Formula & Symmetry & Theory & Magnetisation [T] \\
\hline
BaUP2S8 & P42/mbc & r2SCAN+rVV10 & 0.076 \\